[MS-PBEl] tetragonal Ba₂CdWO₆ in I4/m, no. 87: unit cell volume (Z = 2) = 300.4 Å³
[GGA-PBEsol] monoclinic WAlO₄ in C2/m, no. 12: unit cell volume (24 atoms) = 238.7 Å³
[PET-MAD-S 1.6 (machine-learned potential)] rhombohedral KZnSH in R3̄m, no. 166: unit cell volume (hexagonal axes, Z = 6) = 467.1 Å³, volume per atom = 19.46 Å³
[r2SCAN+rVV10] cubic USi₃ (uranium trisilicide) in Pm3̄m, no. 221: unit cell volume = 64.72 Å³, number of atoms in the cell = 4, volume per atom = 16.18 Å³
[rVV10] WMoS3Te in P3m1: unit cell volume = 121.8 Å³, number of formula units Z = 1
[GGA-PBE] tetragonal SiO₂ (silicon(IV) oxide) in I4̄m2, no. 119: unit cell volume (Z = 10) = 641.1 Å³, volume per atom = 21.37 Å³
[HSE] monoclinic Sr₇Bi₁₆TiO₄₈ in C2/m, no. 12: unit cell volume (144 atoms) = 2216 Å³
[r²SCAN] trigonal OsIr₃B in P3m1, no. 156: unit cell volume = 63.55 Å³, number of formula units Z = 1, volume per atom = 12.71 Å³